Crystal  Symmetry  System  Theory  Remark  Defect formation energy E^f for a mid-gap Fermi level [eV]
Na5Hf2F13  C2/m  Hf on the Na site, at (0, 0, 0) on Wyckoff site 2a, growth optimized to form this defect  r²SCAN with HSE06 band edges  -  -3.09
Ca2CuZn2P3  P63/mmc  Al on Zn's site, in the growth that favours it most  r²SCAN with HSE06 band edges  -  0.58
ZnSnAsP  I212121  Al-for-Zn substitution, in the growth limit that most favours this defect  r²SCAN with HSE06 band edges  -  0.25
AgMg2InSe4  Cm  Mg on the In site, in the growth limit that most favours this defect  r²SCAN+rVV10 with HSE06 band edges  further charges may be stable  0.29